| Crystal | Space group | Method | Electronic density of states at the Fermi level N(EF) [per eV per atom] |
|---|---|---|---|
| hexagonal Mg3Pt3In2 | No. 193 | DFT-r2SCAN | 0.35 |
| monoclinic W2Fe3Pt4 | No. 12 | DFT-r2SCAN | 0.38 |
| monoclinic Pd5Au4 | No. 12 | DFT-r2SCAN | 0.85 |
| tetragonal SrY4Au5 | No. 123 | DFT-r2SCAN | 0.55 |
| cubic Fr2AgAmI6 | No. 225 | r²SCAN+rVV10 | 0.54 |
| rhombohedral Sc3Hg4Cd | No. 166 | DFT-r2SCAN | 0.53 |
| monoclinic Mo2Ga2Al7 | No. 12 | DFT-r2SCAN | 0.26 |
| cubic ScMgNi2 | No. 225 | DFT-r2SCAN | 0.71 |
| orthorhombic Sr2GaSnS5 | No. 36 | DFT-r2SCAN | 0.39 |
| orthorhombic TiNiZn | No. 63 | DFT-r2SCAN | 0.48 |
| hexagonal Zr5AuSb3 | No. 193 | DFT-r2SCAN | 0.40 |
| BaScNi4P4 | P4/mmm | DFT-r2SCAN | 0.56 |
| monoclinic Sc6RhZn3 | No. 11 | DFT-r2SCAN | 0.62 |
| monoclinic Y4Cu2Ga5 | No. 10 | DFT-r2SCAN | 0.65 |
| BaAu6Bi2 | Immm | r²SCAN+rVV10 | 0.37 |
| tetragonal SrLa2AlO | No. 123 | r²SCAN+rVV10 | 0.40 |
| monoclinic Pd2TiTe6 | No. 12 | r²SCAN+rVV10 | 0.58 |
| monoclinic Sc3Ag4Al2 | No. 12 | DFT-r2SCAN | 0.57 |
| monoclinic ScTi2Zn2 | No. 12 | DFT-r2SCAN | 0.47 |
| Cr3NiIr4 | I4/mmm | DFT-r2SCAN | 1.00 |
| monoclinic TlAgPdBr5 | No. 15 | r²SCAN+rVV10 | 0.066 |
| monoclinic FeCo6Si3 | No. 11 | DFT-r2SCAN | 0.22 |
| orthorhombic MoCrRh4 | No. 38 | DFT-r2SCAN | 0.89 |
| monoclinic BiSbAs | No. 8 | r²SCAN+rVV10 | 0.067 |